Simulation summary

## monoclinic ZrHf2Pb2O8 [C2/m], at 15 GPa
HSE06 hybrid DFT results
onset of strong absorption (10 per μm): 4.909 eV
reflectance at 589 nm: 13.77 %
refractive index at 589 nm: 2.180
extinction coefficient at 589 nm: 0.000
refractive index at 193 nm: 2.678
extinction coefficient at 193 nm: 0.700

## monoclinic SnGeO2 [Pc], +0.5% biaxial strain in the (010) plane
r2SCAN+rVV10 results
onset of strong absorption (10 per μm): 3.198 eV
reflectance at 589 nm: 21.09 %
refractive index at 589 nm: 2.699
extinction coefficient at 589 nm: 0.002
refractive index at 193 nm: 1.646
extinction coefficient at 193 nm: 1.282

## monoclinic Cd4ZnSe2S3 [C2]
mBJ results
onset of strong absorption (10 per μm): 3.777 eV
reflectance at 589 nm: 16.05 %
refractive index at 589 nm: 2.337
extinction coefficient at 589 nm: 0.000
refractive index at 193 nm: 2.599
extinction coefficient at 193 nm: 1.583

## NiAs-type BaO, -0.8% biaxial strain in the (11-20) plane
r2SCAN meta-GGA results
onset of strong absorption (10 per μm): 4.122 eV
reflectance at 589 nm: 13.39 %
refractive index at 589 nm: 2.154
extinction coefficient at 589 nm: 0.000
refractive index at 193 nm: 2.279
extinction coefficient at 193 nm: 0.930
measured: unstrained BaO (Fm-3m): refractive index 1.98 (at 589.3 nm, 293 K)

## trigonal BS [P-3m1]
revM11 results
onset of strong absorption (10 per μm): 9.352 eV
reflectance at 589 nm: 11.39 %
refractive index at 589 nm: 2.019
extinction coefficient at 589 nm: 0.000
refractive index at 193 nm: 2.214
extinction coefficient at 193 nm: 0.000

## orthorhombic TiZnO3 [Pnma]
HSE06 hybrid DFT results
onset of strong absorption (10 per μm): 4.069 eV
reflectance at 589 nm: 17.55 %
refractive index at 589 nm: 2.442
extinction coefficient at 589 nm: 0.000
refractive index at 193 nm: 1.769
extinction coefficient at 193 nm: 1.187